When Na3In2RhO6 [C2/m] is calculated with r²SCAN shifted to the HSE06 gap, the refractive index at 589 nm (perpendicular to the ab plane) is 1.94, the refractive index at 589 nm (along a) is 2.10 and the refractive index at 589 nm (along b) is 2.10.